PBEsol predicts that Zn3Au in Fm-3m has a unit cell volume (16 atoms) of 234.8 Å³.